Within GGA-PBEsol, W2Ru3Ir3 intermetallic [Amm2] is found to have a unit cell volume (Z = 2) of 224.8 Å³. Within r²SCAN+rVV10, BaGaSbS4 [P21/m] is found to have a unit cell volume of 375.8 Å³, a number of atoms in the cell of 14 and a volume per atom of 26.84 Å³. Within PET-OMAD-S (machine-learned potential), γ-titanium aluminide is found to have a unit cell volume (Z = 1) of 31.55 Å³ and a volume per atom of 15.78 Å³. the lutetium indium iridium sulfide LuInIr2S6 [R3] was studied in r²SCAN, where its unit cell volume (hexagonal axes) equals 589.5 Å³ and its number of formula units Z equals 3. Within GGA-PBEsol, Pb2Cd6Se4TeS3 [Fmm2] is found to have a unit cell volume of 1918 Å³ and a number of atoms in the cell of 64. PbSnSSe [C2/m] was studied in N12 (remark: doubtful: the cell's symmetry or starting geometry may have kept it from a lower structure), where its unit cell volume (Z = 4) equals 422.7 Å³ and its volume per atom equals 26.42 Å³. Within HSE06+D3, the calcium magnesium arsenide CaMg2As2 [P-3m1] is found to have a unit cell volume (Z = 1) of 110.3 Å³. Within r²SCAN, the indium gallium phosphide InGa2P3 [P63mc] is found to have a unit cell volume of 264.3 Å³ and a number of formula units Z of 2. Ti3Te2Se [R32] was studied in HSE, where its unit cell volume (hexagonal axes) equals 348.6 Å³ and its number of atoms in the cell equals 18. In3N [P3m1] was studied in r²SCAN, where its unit cell volume (24 atoms) equals 509.0 Å³. MoSe3 (molybdenum triselenide) [P6322] was studied in r²SCAN (remark: doubtful: the cell's symmetry or starting geometry may have kept it from a lower structure), where its unit cell volume equals 186.8 Å³, its number of formula units Z equals 2 and its volume per atom equals 23.34 Å³. Within r²SCAN, TiRuCu4 [F-43m] is found to have a unit cell volume (Z = 4) of 299.2 Å³. BiSb3SeTe5 [Imm2] was studied in r²SCAN, where its unit cell volume equals 634.5 Å³ and its number of formula units Z equals 2. Cu3NiAl4 intermetallic [P4/mmm] was studied in GGA-PBEsol, where its unit cell volume equals 100.2 Å³ and its number of atoms in the cell equals 8. ZnO2 [Pa-3] was studied in optPBE-vdW, where its unit cell volume equals 122.3 Å³ and its number of formula units Z equals 4. Sr21B6N20 [Pm] was studied in r²SCAN, where its unit cell volume (Z = 1) equals 863.4 Å³ and its volume per atom equals 18.37 Å³. Within MACE-MPA-0+D3(BJ) (machine-learned potential), the strontium cadmium titanium nitride SrCdTi2N4 [P4mm] is found to have a unit cell volume (8 atoms) of 108.4 Å³. RbHI2 [I4/mcm] was studied in DFT-LDA, where its unit cell volume (Z = 4) equals 536.2 Å³ and its volume per atom equals 33.51 Å³. Within MACE-MPA-0 (machine-learned potential), LaHgSbO [P4/nmm] is found to have a unit cell volume of 185.7 Å³ and a number of atoms in the cell of 8. the zirconium vanadium tungsten nitride Zr4VWN6 [C2/m] was studied in GGA-PBEsol (remark: not the ground state), where its unit cell volume (24 atoms) equals 263.5 Å³. the lutetium scandium vanadium germanide LuSc2V3Ge3 [Immm] was studied in r²SCAN, where its unit cell volume equals 656.3 Å³ and its number of atoms in the cell equals 36. the hafnium aluminum germanide Hf2AlGe2 [P4/mbm] was studied in GGA-PBE, where its unit cell volume (Z = 2) equals 181.7 Å³. Within GGA-PBE, SnHfO4 [I41md] is found to have a unit cell volume (24 atoms) of 304.6 Å³. half-Heusler LiMgBi [F-43m] was studied in GGA-PBE, where its unit cell volume equals 318.1 Å³ and its number of atoms in the cell equals 12.